Computed values

| crystal | symmetry | functional | result |
|---|---|---|---|
| Sr₈As₅S | I-4, no. 82 | r2SCAN+rVV10 | Sr 4d partial density of states at the Fermi level per eV per Sr atom 0.21; As 4s partial density of states at the Fermi level per eV per As atom 0.004; As 4p partial density of states at the Fermi level per eV per As atom 1.17; S 3p partial density of states at the Fermi level per eV per S atom 0.066 |
| barium bismuth copper oxide Ba₂BiCuO₆ | I4/mmm, no. 139 | DFT-r2SCAN | Ba 5d partial density of states at the Fermi level per eV per Ba atom 0.002; Bi 6s partial density of states at the Fermi level per eV per Bi atom 0.008; Bi 6p partial density of states at the Fermi level per eV per Bi atom 0.001; Cu 3d partial density of states at the Fermi level per eV per Cu atom 0.039; O 2p partial density of states at the Fermi level per eV per O atom 0.082 |
| Sr6Ir2In | Immm | DFT-r2SCAN | Sr 4d partial density of states at the Fermi level per eV per Sr atom 0.26; Ir 5d partial density of states at the Fermi level per eV per Ir atom 0.35; In 5s partial density of states at the Fermi level per eV per In atom 0.026; In 5p partial density of states at the Fermi level per eV per In atom 0.62 |
| SrAg2Al2 | I4/mmm | DFT-r2SCAN | Sr 4d partial density of states at the Fermi level per eV per Sr atom 0.59; Ag 4d partial density of states at the Fermi level per eV per Ag atom 0.068; Al 3p partial density of states at the Fermi level per eV per Al atom 0.57 |
| niobium gallium arsenide Nb₅Ga₂As | I4/mcm, no. 140 | DFT-r2SCAN | Nb 4d partial density of states at the Fermi level per eV per Nb atom 0.36; Ga 4s partial density of states at the Fermi level per eV per Ga atom 0.003; Ga 4p partial density of states at the Fermi level per eV per Ga atom 0.054; As 4s partial density of states at the Fermi level per eV per As atom 0.006; As 4p partial density of states at the Fermi level per eV per As atom 0.033 |
| Ca2AgGeSi2 | Fmmm | DFT-r2SCAN | Ca 3d partial density of states at the Fermi level per eV per Ca atom 0.16; Ag 4d partial density of states at the Fermi level per eV per Ag atom 0.014; Ge 4s partial density of states at the Fermi level per eV per Ge atom 0.003; Ge 4p partial density of states at the Fermi level per eV per Ge atom 0.088; Si 3p partial density of states at the Fermi level per eV per Si atom 0.14 |
| Sc₆C₂S | P-31m, no. 162 | DFT-r2SCAN | Sc 3d partial density of states at the Fermi level per eV per Sc atom 0.92; C 2p partial density of states at the Fermi level per eV per C atom 0.098; S 3p partial density of states at the Fermi level per eV per S atom 0.015 |
| SrMgCu₂Zn₂ intermetallic | P-3m1, no. 164 | DFT-r2SCAN | Sr 4d partial density of states at the Fermi level per eV per Sr atom 0.61; Cu 3d partial density of states at the Fermi level per eV per Cu atom 0.064; Zn 3d partial density of states at the Fermi level per eV per Zn atom 0.006 |